DFT results

r²SCAN+D3(BJ) predicts that Zr2HfS3Te3 [Cm] ((001) biaxial strain, ε = +1.2%) has a first-shell S bond distance (max.) of 2.618 Å and a strain perpendicular to the (001) plane of -0.672 %.
r2SCAN predicts that Al3PdNi2Zr3 [P-62m] has a size of the Ni NMR quadrupolar coupling C_Q of 20.6 MHz, a highest-frequency Ni NQR line of 10.3 MHz, a Pd-site V_zz of 6.99 ×10²¹ V/m², a (V_xx − V_yy)/V_zz at the Pd site of 0.00, a size of the Pd NMR quadrupolar coupling C_Q of 111 MHz and a highest-frequency Pd NQR line of 33.4 MHz.
PBE0 predicts that Mg on Hf's site next to Sc on Hf's site in HfZrO4 [Pc] (an ordered alloy) has an E(1−/3−) - E_VBM of 2.05 eV.
r2SCAN gives Sn2Ru [I4/mcm] (remark: without LO-TO splitting) a highest Γ-point phonon frequency of 229 cm-1.
r2SCAN gives Pb2K2Ge2O7 [P-3] a static k value of 10.9.
r²SCAN+rVV10 gives La2GaSb4 [P-4m2] an absorption cross section per unit volume of a small sphere in water from 400 to 700 nm of 12 μm²/μm³ and an absorption cross section per unit volume of a small sphere in water from 700 to 1350 nm of 6.8 μm²/μm³.
HSE06 predicts that KLiSO4 [I-4] (remark: without LO-TO splitting) has a highest Γ-point phonon frequency of 1132 cm-1.
r²SCAN+rVV10 predicts that C7H4OCl2 [P21] has a m_e* (⊥ bc) of 2.1 m0, a conduction-band effective mass along c of 2.8 m0 and an electron effective mass along b of 18 m0.
r2SCAN gives Ir2TaTi3 [P4/mmm] a Ta-site V_zz of 27.8 ×10²¹ V/m², a (V_xx − V_yy)/V_zz at the Ta site of 0.00, a size of the Ta NMR quadrupolar coupling C_Q of 2135 MHz and a highest-frequency Ta NQR line of 457 MHz.
r²SCAN + spin-orbit coupling gives holes in Ca4LaO(BO3)3 (lanthanum calcium oxyborate) [Cm] a Seebeck coefficient S at T = 600 K and doping concentration 1e+18 cm⁻³ of 696 μV/K, a Seebeck coefficient S at T = 600 K and doping concentration 1e+19 cm⁻³ of 498 μV/K, a Seebeck coefficient S at T = 600 K and doping concentration 1e+20 cm⁻³ of 302 μV/K and a Seebeck coefficient S at T = 600 K and doping concentration 1e+21 cm⁻³ of 118 μV/K.
PET-OMat-S (machine-learned potential) predicts that Be7HgS6Se2 [P3m1] has an atomic volume of 16.5 Å³ per atom.
r²SCAN+rVV10 predicts that Hg2I3Br(20-1) surface [Cm] has a surface formation energy of 0.23 J/m^2.
r²SCAN+U predicts that V2NbO6 [C2/m] has a formation energy from the elements of -2.69 eV per atom.
r2SCAN predicts that Ga2Zn10Ca [Fmmm] has an ε_2 at 3 eV excluding the intraband (Drude) term of 13 and an ε_2 at 5 eV excluding the intraband (Drude) term of 3.1.
r²SCAN + spin-orbit coupling predicts that holes in Nb3Sb2Te5 [I-43m] (remark: The undoped crystal's own electrons and holes change the coefficient by 10 μV/K or more up to 10¹⁹ per cm³ at 900 K, and the second set's often at heavier doping and lower temperature too. Those values hang on the gap, and on giving electrons and holes the same relaxation time. r2SCAN usually makes a gap too narrow. HSE06 gives these bands a gap of 1.17 eV) has a Seebeck coefficient S at T = 300 K and doping concentration 1e+18 cm⁻³ of 648 μV/K, a Seebeck coefficient S at T = 300 K and doping concentration 1e+19 cm⁻³ of 450 μV/K, a Seebeck coefficient S at T = 300 K and doping concentration 1e+20 cm⁻³ of 251 μV/K and a Seebeck coefficient S at T = 300 K and doping concentration 1e+21 cm⁻³ of 79 μV/K.
r2SCAN gives PbCaSr [Pnma] a band center of the strongest IR absorption of 82 cm-1, an infrared intensity I_IR of the strongest IR-active phonon of 128 km/mol, a total infrared absorption intensity of 524 km/mol and a maximum polar LO phonon wavenumber of 176 cm-1.